Compound  Symmetry  Theory  Remark  Net moment per formula unit [μB]
Mg3TaO5  Pmma  r2SCAN  -  0.00
Na3NpV2Se6  C2/m  r2SCAN  -  8.00
GeSi  P63mc  HSE06  -  0.00
Fe3GaAl  R-3m  r2SCAN  -  6.38
V2SSe3  Pmm2  vdW-DF-C09  another spin order may be lower  1.59
Sm2YbCF4  R-3m  r2SCAN  4f moments left out; the magnetic order is undecided  0.25
Hf6MnSi2  P-62m  r2SCAN  -  2.49
Ba2CuFe2P4  Ibam  PBE  -  0.00
Ti5Ge3  P63/mcm  r2SCAN  -  0.00
Ti4IrCo  P4/mmm  BLYP  -  0.16
La2TiWS6  P-1  r²SCAN+rVV10  -  0.00
KCeGeSe4  P21  r²SCAN+rVV10  -  1.00
Ba2PrCu3O7  Pmmm  PBEsol  another spin order may be lower  1.03
Th2PI2  P-3m1  r²SCAN+D4  -  0.00
Ti4CoAg3  P4/mmm  r2SCAN  another spin order may be lower  4.19
CaGa2P2  R-3m  PBE  -  0.00
Cs4ZnSnBi2Te2  C2/m  HSE06  -  0.00
HfZrC2  P4/mmm  r²SCAN+rVV10  -  0.00
BaSr2F6  I4/mmm  PBE0  -  0.00
Fe5Ir  Cmmm  PBEsol  -  12.90
CsHf2Ta5Bi  P4/nmm  r²SCAN+rVV10  -  0.00
LiCd2InTe4  I-42m  r²SCAN+rVV10  -  0.00
manganese(III) fluoride  P-1  r²SCAN+U  -  4.0
Na3ScCl6  P1  r²SCAN+rVV10  -  0.00